According to r2SCAN meta-GGA, Rh12Ir3Pt [P4/mmm] has a spectral width of the hyperbolic regime of 0.00 eV and an interband ε_2 averaged over 800–2500 nm of 65.
According to r²SCAN+rVV10, MoGe2(001) [Pnma] on an AuSn4(110) [Ccce] substrate has an interface separation energy of 2.48 J/m^2, a shortest interfacial contact distance of 2.53 Å and a contact potential difference Φ(MoGe2) − Φ(AuSn4) of -0.06 eV.